{"formula": "BaZnTiSe4", "sg": "P4/nbm", "xc": "DFT-LDA", "volume of the conventional unit cell [Å³]": 381.0, "number of atoms in the cell": 14}
{"formula": "Ta10CuPd", "sg": "P-1", "xc": "GGA-PBEsol", "volume of the unit cell (12 atoms) [Å³]": 203.9}
{"formula": "BiSbSe2Te", "sg": "R-3m", "xc": "PBE+D3(BJ)", "volume of the conventional unit cell (hexagonal axes) [Å³]": 866.2, "number of formula units Z": 6, "volume per atom [Å³]": 28.87}
{"formula": "NbOCl2 (niobium oxide dichloride)", "sg": "C2/m", "xc": "r2SCAN+rVV10", "unit-cell volume [Å³]": 318.4, "number of atoms in the cell": 16}
{"formula": "KScTe2", "sg": "R-3m", "xc": "r2SCAN+rVV10", "cell volume V (hexagonal axes, 12 atoms) [Å³]": 383.4, "volume per atom [Å³]": 31.95}
{"formula": "TiVMo6", "sg": "P4/mmm", "xc": "r²SCAN", "volume of the unit cell (Z = 1) [Å³]": 122.2}
{"formula": "rock-salt calcium sulfide", "xc": "r²SCAN", "conventional cell volume [Å³]": 185.5, "number of formula units Z": 4, "volume per atom [Å³]": 23.19}
{"formula": "Al3Ni2", "sg": "Immm", "xc": "r²SCAN", "volume of the unit cell (Z = 2) [Å³]": 130.1}
{"formula": "Hf2Nb4C3", "sg": "C2/m", "xc": "PET-OMat-S (machine-learned potential)", "cell volume V [Å³]": 269.0, "number of atoms in the cell": 18}
{"formula": "Li3Zn", "sg": "Fm-3m", "xc": "GGA-PBE", "volume of the unit cell (16 atoms) [Å³]": 264.6}
{"formula": "zinc-blende gallium nitride", "sg": "F-43m", "xc": "RPBE", "volume of the conventional unit cell (8 atoms) [Å³]": 96.27, "volume per atom [Å³]": 12.03}
{"formula": "Ra2LaAsO6", "sg": "Fm-3m", "xc": "r²SCAN", "unit cell volume (40 atoms) [Å³]": 613.7}
{"formula": "WMoS3Se", "sg": "P3m1", "xc": "GFN1-xTB (tight binding)", "volume of the conventional unit cell [Å³]": 211.9, "number of formula units Z": 2}
{"formula": "Ba5TeS4", "sg": "R-3m", "xc": "r2SCAN+rVV10", "unit cell volume (hexagonal axes, 30 atoms) [Å³]": 1038, "volume per atom [Å³]": 34.60}
{"formula": "Zr4Sn2CN", "sg": "P-3m1", "xc": "DFT-LDA", "unit-cell volume (8 atoms) [Å³]": 134.6}
{"formula": "HoPt2", "sg": "Fd-3m", "xc": "RPBE", "unit cell volume [Å³]": 461.0, "number of formula units Z": 8, "volume per atom [Å³]": 19.21}
{"formula": "Cr3Si-type V3Pt", "xc": "MACE-MPA-0 (machine-learned potential)", "cell volume [Å³]": 111.1, "number of atoms in the cell": 8}
{"formula": "BaSrZr2O6", "sg": "Amm2", "xc": "GGA-PBE", "cell volume V [Å³]": 300.3, "number of atoms in the cell": 20}
{"formula": "Pt2Ni3", "sg": "I4/mmm", "xc": "SevenNet-0 (machine-learned potential)", "cell volume (Z = 2) [Å³]": 126.9, "volume per atom [Å³]": 12.69}
{"formula": "Au4GeBi2S", "sg": "I4/mmm", "xc": "SevenNet-l3i5 (machine-learned potential)", "cell volume V (Z = 2) [Å³]": 360.7, "volume per atom [Å³]": 22.55}
{"formula": "SrCaAgF5", "sg": "Pna21", "xc": "r²SCAN", "volume of the unit cell (32 atoms) [Å³]": 451.5}
{"formula": "NbSe2 (niobium diselenide)", "sg": "P63/mmc", "xc": "optB88-vdW", "cell volume V [Å³]": 135.4, "number of atoms in the cell": 6, "volume per atom [Å³]": 22.57}
{"formula": "RhPt8Al2", "sg": "C2/m", "xc": "GGA-PBEsol", "unit cell volume [Å³]": 321.3, "number of formula units Z": 2}
{"formula": "RbKZrCl6", "sg": "I-4", "xc": "LAK", "volume of the conventional unit cell (18 atoms) [Å³]": 509.7}
{"formula": "rock-salt uranium arsenide", "xc": "r²SCAN", "volume of the conventional unit cell [Å³]": 208.8, "number of atoms in the cell": 8}
{"formula": "Y6NiSe5", "sg": "C2/m", "xc": "r²SCAN", "volume of the unit cell [Å³]": 578.6, "number of formula units Z": 2}
{"formula": "ZnWO4", "sg": "P21/c", "xc": "SevenNet-0 (machine-learned potential)", "volume of the unit cell (12 atoms) [Å³]": 141.1}
{"formula": "AgFeSe2", "sg": "Pna21", "xc": "r²SCAN", "cell volume V (Z = 4) [Å³]": 385.4}
{"formula": "Ag3Te", "sg": "Pm-3m", "xc": "GGA-PBEsol", "unit cell volume [Å³]": 76.57, "number of formula units Z": 1, "volume per atom [Å³]": 19.14}
{"formula": "CuAl2-type In2Cu", "sg": "I4/mcm", "xc": "HISS", "unit cell volume (12 atoms) [Å³]": 236.1}
{"formula": "CoPd2F9", "sg": "C2", "xc": "r2SCAN+U", "conventional cell volume [Å³]": 300.2, "number of formula units Z": 2}
{"formula": "MgZr2In", "sg": "Fmmm", "xc": "vdW-DF2", "unit cell volume [Å³]": 369.8, "number of atoms in the cell": 16}